First-principles data

At the r2SCAN-L level, trigonal Y₂O₂Te [P-3m1, No. 164] shows an average electron effective mass of 0.65 mₑ.

According to r²SCAN, MoCl3 [R-3c] (remark: not the ground state) has a wavenumber of the lowest-lying optical phonon at the Brillouin zone centre (negative if imaginary) of 107.1 1/cm.

According to GGA-PBEsol, a neutral vacancy on the Mo sublattice (VMo) (site 1 of 5) in monoclinic TaMo₇N₈ [Cm, No. 8] (32-atom cell) has a mean density of states in a window of roughly ±0.4 eV centred on EF of 0.435 states/eV per atom.

According to DFT-LDA, orthorhombic Si₄C₃Ge [Amm2, No. 38] has a mean density of states in a window of roughly ±0.4 eV centred on EF of 0.108 states/eV per atom.

According to PBEsol+DMFT, Zn substituting for Fe (ZnFe) (site 2 of 2) in tetragonal Fe₄Pt₅Ni [P4/mmm, No. 123] (25% Zn) has a largest screened d-shell local moment in the paramagnetic phase of 2.619 Bohr magnetons and a largest instantaneous d-shell moment m_inst of 2.838 Bohr magnetons.

According to LAK, cubic ordered Al₀.₂₅In₀.₇₅Sb [P-43m, No. 215] has an alloy formation enthalpy from the F-43m parent compounds InSb and AlSb of 9.117 meV atom⁻¹.

According to r²SCAN, rhombohedral Sc₄AsSe₃ [R-3m, No. 166] has a volume per atom of 20.4 Å^3/atom.

At the r²SCAN level, triclinic Ca₃Mn₃N₅ [P-1, No. 2] shows a mean Bader effective charge QB of Ca of 1.45 e, a mean Bader effective charge QB of Mn of 1.25 e and a mean Bader effective charge QB of N of -1.62 e.

At the r²SCAN level, orthorhombic CuMnSbS₄ [Imma, No. 74] shows a Cu rms displacement from equilibrium along a, ⟨u_a²⟩^(1/2), at 298 K of 0.125 Å, a u_rms(Cu) along b at 298 K of 0.107 Å, a r.m.s. amplitude of thermal vibration of Cu along the c-axis at T = 298 K of 0.114 Å, a Mn rms displacement from equilibrium along a, ⟨u_a²⟩^(1/2), at 298 K of 0.094 Å, a u_rms(Mn) along b at 298 K of 0.096 Å and a r.m.s. amplitude of thermal vibration of Mn along the c-axis at T = 298 K of 0.105 Å.

According to r²SCAN, tetragonal Cs₂AgF₄ [I4/mmm, No. 139] has a Cs-site Vzz of -1.17 ×10²¹ V/m², a ηQ(Cs) of 0.00, a Cs quadrupolar coupling constant CQ (absolute value) of 0.097 MHz, a highest pure quadrupole resonance frequency of cesium of 0.021 MHz, an Ag-site Vzz of 6.80 ×10²¹ V/m² and a ηQ(Ag) of 0.00.

According to r²SCAN, orthorhombic Sc₃Se₂S [Immm, No. 71] has a scandium 3d density of states at the Fermi energy per eV per scandium atom of 0.86, a selenium 4p density of states at the Fermi energy per eV per selenium atom of 0.063 and a sulfur 3p density of states at the Fermi energy per eV per sulfur atom of 0.036.

At the AM05 level, trigonal AgAuCu₃In [P-3m1, No. 164] (P-3m1 order with 0% unlike pairs) shows a mean density of states in a window of roughly ±0.4 eV centred on EF of 0.292 states/eV per atom.

According to r2SCAN+rVV10, monoclinic Cd₃AsIBr₂ [Pm, No. 6] has an I 5p electron count per atom (filled states) of 5.5, a VBM-referenced center of mass of the occupied I 5p partial DOS of -2.24 eV, a Br 4p electron count per atom (filled states) of 5.7 and a VBM-referenced center of mass of the occupied Br 4p partial DOS of -2.97 eV.

At the r²SCAN level, Lu2In [P63/mmc] shows a magnetic moment of 0.13 μB/atom.

At the r²SCAN level, tetragonal Ba₄Sr₃Mg [P4/mmm, No. 123] (remark: the magnetic order is undecided) shows a magnetic moment of 0.03 μB/atom.

According to r2SCAN+rVV10, Fm-3m NdS(100) on Fm-3m TiN(100) has a work of separation (WoS) of 0.850 J m⁻², a minimum interfacial distance of 2.77 Å and a work function difference (film minus the substrate) of -0.530 eV.

According to r2SCAN+rVV10, CoIrTe4 [P2/m] has a calculated E_gap with SO coupling of 0.00 eV.

According to HSE, rhombohedral BaNiO₃ [R-3m, No. 166] has a magnetic moment of 0.00 μB/atom.

According to r²SCAN, tetragonal FePd₂Ag [P4/mmm, No. 123] has a plasma frequency of 6.04 eV, an rms electron group velocity at EF of 7.44 ×10⁵ m/s, an electrical resistivity times electron MFP of 11.9 ×10⁻¹⁶ Ω m², a lowest free-carrier plasma energy of 5.74 eV, a plasma frequency along the direction where it is highest of 6.60 eV and a resistivity–mean free path product along the best axis of 9.87 ×10⁻¹⁶ Ω m².

According to HSE, Nd substituting for Y (NdY) in monoclinic Y₂OS₂ [P2₁/c, No. 14] (site 4e at 0.36 0.55 0.25) (remark: 4f levels left out) has an acceptor ionization energy (0/1-) of 3.44 eV and a transition level ε(0/1-) measured down from the CBM of 0.14 eV.

According to Meep, on r2SCAN, tetragonal LaCu₂Sb₂ [P4/nmm, No. 129] has a contrast for dense lines and spaces on the mask of 92.7 % and a mask ΔBF between two pitches of 9.9 nm.

At the r2SCAN+rVV10 level, orthorhombic Y₂As [Cmcm, No. 63] shows a μ0M of 0.10 T and a degree of spin polarisation at the Fermi energy of 22 %.

At the r²SCAN level, Ca2Ni4Ge3 [Cmce] shows an ε′(633 nm) of -6.0 and an Im(ε) at 633 nm of 14.

According to r²SCAN, Ba3IrO5 [C2/m] has a calculated minimum vertical gap between the valence and conduction bands of 0.35 eV.